HSE predicts that lutetium orthotantalate (LuTaO₄) [P2/c, monoclinic] has a magnetic moment per formula unit of 0.00 μB.

GGA-PBEsol gives Sc₃RuCo₂Sn₃ [P6̄2m, hexagonal] a total spin moment of 0.16 μB/formula unit.

PBE+U gives Eu₄ZrAl₁₅ [R3̄m, rhombohedral] a net magnetisation per formula unit of 0.00 μ_B.

r²SCAN predicts that WFeSi₂ [P4/nmm, tetragonal] has a magnetic moment per formula unit of 2.42 μB.

PBEsol+U predicts that AgCrO2 [P2/m] has a magnetic moment per formula unit of 0.00 μB.

HSE predicts that MgMnSe2 [Cm] (remark: not the ground state) has a net moment per formula unit of 5.0 μB.

MS2 predicts that CoNi₂Zn [P4/mmm, tetragonal] (remark: other calculations of this phase find no net moment) has a magnetic moment per formula unit of 2.81 μB.

r²SCAN gives Ra₂OsO₅(OH) [Cm, monoclinic] a magnetic moment of 0.00 μB/formula unit.

r2SCAN+D4 predicts that La2SeCl2 [R-3m] has a total spin moment of 0.00 μB per formula unit.

r2SCAN+rVV10 predicts that Fe2AsCl [P-6m2] (remark: another spin order may be lower) has a total spin moment of 5.61 μB/formula unit.

DFT-LDA predicts that Ta₂Mn₃Si [R3̄m, rhombohedral] (remark: another spin order may be lower) has a net magnetic moment of 2.53 μB/formula unit.

r²SCAN predicts that Tm₂RuIr₃ [P6₃/mmc, hexagonal] (remark: 4f moments left out) has a total spin moment per formula unit of 0.00 μB.

r²SCAN predicts that SrCdP2O7 [P21/c] has a net magnetic moment of 0.00 μB/formula unit.

r2SCAN+U gives CsCrF₆ [R3̄, rhombohedral] (remark: the magnetic order is undecided) a net magnetic moment of 1.00 μB per formula unit.

r²SCAN predicts that Ag₂SrSnTe₄ [I222, orthorhombic] has a net moment per formula unit of 0.00 μB.

r²SCAN gives Ca4O(PO4)2 [P21] a total magnetic moment per formula unit of 0.00 μB.

HSE predicts that GdGa₃O₆ [C2/m, monoclinic] (remark: another spin order may be lower) has a net magnetic moment of 7.0 μB/formula unit.

r2SCANh predicts that cubic perovskite strontium ferrate(IV) [Pm3̄m, cubic] has a magnetic moment per formula unit of 4.0 μB.

r²SCAN gives TaWO₅I [Cm, monoclinic] a net moment of 0.00 μB/formula unit.

HSE predicts that ZnBe2S3 [Fdd2] has a total spin moment per formula unit of 0.00 μB.

GGA-PBE predicts that ZnBeCl₄ [I4̄, tetragonal] has a total magnetic moment of 0.00 μB per formula unit.

vdW-DF2 predicts that La3S4 [I-43d] has a total magnetic moment of 0.00 μB per formula unit.

r²SCAN gives Y₂Co₃Si [R3̄m, rhombohedral] a total spin moment of 2.75 μB per formula unit.

r²SCAN gives BaMg2F6 [Fm-3m] a total magnetic moment of 0.00 μB/formula unit.

r²SCAN gives Rh₂MnAl [Fm3̄m, cubic] a net magnetic moment of 0.00 μB/formula unit.

r²SCAN predicts that TiFeAs [P4/nmm, tetragonal] has a magnetic moment of 0.00 μB per formula unit.

HSEsol predicts that Ca21Bi8Br18 [Fm-3m] has a total magnetic moment per formula unit of 0.00 μB.

HSE gives Li₁₆BaLa₇Al₇SiO₃₂ [I4̄, tetragonal] a total spin moment per formula unit of 0.00 μB.

r2SCAN+rVV10 predicts that Co₂AlGe₂ [P3̄m1, trigonal] has a total spin moment of 0.00 μB/formula unit.

r²SCAN gives La₅YGe₄ [R3, rhombohedral] (remark: the magnetic order is undecided) a total magnetic moment of 1.38 μB per formula unit.

DFT-LDA predicts that Nb₃Co₂In₃ [P6̄2m, hexagonal] has a magnetic moment of 0.43 μB/formula unit.

GGA-PBEsol gives Th4Ru7As6 [Im-3m] a magnetic moment per formula unit of 0.00 μB.